DFT results

We ran r2SCAN on PbCd2ZnSe4 (Pm) and found that its computed smallest direct gap is 1.543 eV.
When HfO$_2$ (No. 12) is calculated with r2SCAN, the electron mass (along b) is 1.4 m_e, the electron mass (at 6° from the normal to the bc plane) is 2.3 m_e and the electron mass (at 6° from c) is 6.1 m_e.
When tetragonal InTe (I4/mcm) is calculated with HSE06 with spin–orbit coupling, the undoped Seebeck coefficient with scattering by density of states (300 K) is 61 μV/K, the undoped Seebeck coefficient with scattering by density of states (600 K) is 85 μV/K and the undoped Seebeck coefficient with scattering by density of states (900 K) is 77 μV/K.
When Ca2Pd2Hg (Immm) is calculated with r2SCAN, the quadrupole coupling size (Pd) is 184 MHz and the highest NQR line (Pd) is 51.7 MHz.
When FeBa$_3$O$_5$ (No. 62) is calculated with r2SCAN+U, the elastic constant (C44) is 23.7 GPa, the elastic constant (C55) is 26.8 GPa and the elastic constant (C66) is 32.6 GPa.
We ran r2SCAN on ZnCo$_3$Y$_4$ (No. 25) and found that its mean Bader charge (Y) is 1.46 e, its mean Bader charge (Co) is -1.49 e and its mean Bader charge (Zn) is -1.38 e.
When PdTaGe$_2$ (No. 129) is calculated with r2SCAN+SOC, the formation energy is -0.23 eV/atom.
We ran PET-OMAD-S (machine-learned potential) on Li substituting for Au (5-fold site) in Ba2Au3CuAs4 (C222) (1 in 9) and found that its substitution energy is -0.50 eV.
We ran r2SCAN on UIn3 (Pm-3m) and found that its reflectance (450 nm) is 62 %, its reflectance (550 nm) is 66 %, its reflectance (633 nm) is 66 % and its reflectance (650 nm) is 65 %.
We ran HSE06 with spin–orbit coupling on electrons as charge carriers in BiCa$_2$ (No. 139) and found that its Seebeck coefficient at 600 K (doping 1e+18 per cm³) is -259 μV/K, its Seebeck coefficient at 600 K (doping 1e+19 per cm³) is -354 μV/K, its Seebeck coefficient at 600 K (doping 1e+20 per cm³) is -190 μV/K and its Seebeck coefficient at 600 K (doping 1e+21 per cm³) is -58 μV/K.
We ran r2SCAN with spin–orbit coupling on electrons in Ag2Ga2TeS3 (C2) and found that its Seebeck coefficient at 900 K (doping 1e+18 per cm³) is -408 μV/K, its Seebeck coefficient at 900 K (doping 1e+19 per cm³) is -219 μV/K and its Seebeck coefficient at 900 K (doping 1e+20 per cm³) is -80 μV/K.
We ran r2SCAN shifted to the HSE06 gap with spin–orbit coupling on SrN$_2$I$_2$ (No. 12) and found that its refractive index at 589 nm (at 5° from c) is 1.72, its refractive index at 589 nm (along b) is 1.75 and its refractive index at 589 nm (nearly perpendicular to the bc plane) is 1.80.
When a neutral F vacancy in MnHfF6 (Fm-3m) (32-atom cell) is calculated with r2SCAN, the net spin moment of the cell is 19 μB and the largest spin moment on one atom is 4.449 μB.
When AuV$_4$C$_2$S (No. 187) is calculated with r2SCAN, the interband ε2 (3 eV) is 9.5 and the interband ε2 (5 eV) is 12.
We ran r2SCAN+rVV10 on TiAg$_3$Y$_3$Se$_8$ (No. 166) and found that its shear modulus is 18.5 GPa, its Young's modulus is 50.2 GPa, its Poisson ratio is 0.36, its density is 5.73 g/cm³, its hydrostatic bulk modulus is 57.8 GPa and its universal anisotropy index is 2.4.
We ran r2SCAN+rVV10 shifted to the HSE06 gap on Pb4MgSe5 (R-3m) and found that its computed onset above band gap is 0.89 eV, its onset of direct absorption at 10 per μm is 2.18 eV, its direct absorption at 589 nm is 7.1 per μm and its efficiency of an ideal solar cell 0.5 μm thick by direct absorption is 12.1 %.
We ran PBE0 on a Ge atom occupying an Al lattice site next to a Mg atom occupying an Al lattice site in α-Al$_2$O$_3$ (remark: some electrons of Ge_Al–Mg_Al(-4) may be the host's own; some electrons of Ge_Al(-3) may be the host's own) and found that its binding energy (positive if they attract) (Ge_Al(-3) + Mg_Al(-1) → Ge_Al–Mg_Al(-4)) is -0.94 eV.
When K2SiP2 (Ibam) is calculated with r2SCAN+rVV10, the isochoric specific heat at 298 K is 0.663 J/(g K).
We ran r2SCAN+U on Mn$_2$SiF$_8$ (No. 12) and found that its gap slope with pressure is 30.5 meV/GPa, its computed gap slope with log volume is -2.77 eV, its computed least direct gap slope with log volume is -2.75 eV, its log moment slope with log volume is 0.03 and its hydrostatic bulk modulus is 90.8 GPa.
We ran r2SCAN on HfTcRhSn (F-43m) and found that its interband ε2 (0.5 eV) is 11, its interband ε2 (0.75 eV) is 8.9, its interband ε2 (1 eV) is 8.8, its interband ε2 (1.25 eV) is 15, its interband ε2 (1.5 eV) is 25 and its interband ε2 (2 eV) is 25.
When C9H6CrO3 (P21/m) is calculated with r2SCAN+rVV10, the electron effective mass is 3.10 m_e.
We ran r2SCAN with HSE06 band edges on an interstitial H atom in Hf$_2$Na$_5$F$_{13}$ (No. 12) (in the growth limit that most favours this defect) and found that its formation energy with Fermi level at valence band top (charge +1) is -3.43 eV, its formation energy with Fermi level at valence band top (charge 0) is 3.29 eV and its formation energy with Fermi level at valence band top (charge -1) is 8.35 eV.
When Al$_2$ScYN$_4$ (No. 10) is calculated with PBEsol (remark: doubtful), the static dielectric constant is 37.7.
When the GaAs/Ga$_{0.8125}$In$_{0.1875}$As interface, coherently strained to (110)-oriented GaAs is calculated with HSE06 with spin–orbit coupling, the electron barrier from the first layer into the second is -0.142 eV, the hole barrier from the first layer into the second is -0.106 eV, the computed first layer's gap is 1.304 eV and the computed second layer's gap is 1.057 eV.
When RhMgAc$_2$O$_6$ (No. 14) is calculated with r2SCAN, the site moments (Rh) is 0.52 μB.
We ran r2SCAN on zincite (ZnO) and found that its shear modulus is 42.1 GPa, its Young's modulus is 115 GPa, its Poisson ratio is 0.37, its density is 5.72 g/cm³, its hydrostatic bulk modulus is 150 GPa and its universal anisotropy index is 0.09. When it is measured, the shear modulus is 44.2 GPa (zincite, polycrystal, 298 K, 99% dense, ultrasonic interferometry), the Young's modulus is 124 GPa (wurtzite, Voigt average from measured single-crystal stiffnesses), the Poisson's ratio is 0.353 (wurtzite, single crystal, 298 K, Hill average from single-crystal constants, ultrasonic pulse), the density is 5.675 g/cm³ (zincite, 298 K, theoretical, from X-ray diffraction) and the bulk modulus is 143 GPa (wurtzite).
When Al$_2$O$_3$ (01-12) [R-3c] covered by V$_6$Si$_5$ (010) [Ibam] is calculated with r2SCAN+rVV10, the shortest distance across is 1.79 Å and the interface dipole is 1.06 eV.
When α-Pt$_3$Nb is calculated with r2SCAN, the resistivity times mean free path along worst axis is 26.3 ×10⁻¹⁶ Ω m².
We ran r2SCAN on Zn$_6$Ni$_7$Ge$_2$ (No. 227) and found that its highest mode slope is 4.1 cm-1/GPa, its highest mode Gruneisen parameter is 2.32, its least Gruneisen parameter of modes from 50 cm-1 is 0.9 and its bulk modulus is 158 GPa.
We ran PBEsol on inverse Heusler CoFe$_2$Si and found that its density is 7.79 g/cm³, its energy above competing phases is -6 meV/atom and its states at Fermi level is 0.38 per eV per atom.
When an Au (100) [Fm-3m] contact to Ba$_3$P$_{14}$ (010) [P2$_1$/c] is calculated with r2SCAN+rVV10 with HSE06 band edges (remark: this method failed a lab check: a barrier's change between two metals on one substrate), the electron barrier is 0.977 eV and the hole barrier is 1.46 eV.
We ran r2SCAN on BiGa2S4 (P4/nnc) (at 600 K) and found that its lattice thermal conductivity (a) is 1.6 W/(m K), its lattice thermal conductivity (b) is 1.6 W/(m K) and its lattice thermal conductivity (c) is 3.5 W/(m K).